Within r²SCAN, Pt2PbTe (Pmmn, no. 59) is found to have a theoretical density of 13.63 g/cm^3, an atomization energy per atom of 4.38 eV/atom and a total DOS at the Fermi energy of 0.455 per eV per atom.

BaCaBi (P4/nmm, no. 129) was studied in GGA-PBEsol, where its theoretical density equals 5.681 g/cm^3, its mean nearest-neighbor separation equals 3.408 Å, its unit-cell edge length a equals 5.004 Å, its c-axis length equals 9.019 Å and its mean distance between the bismuth site and the 9 closest atoms equals 3.514 Å.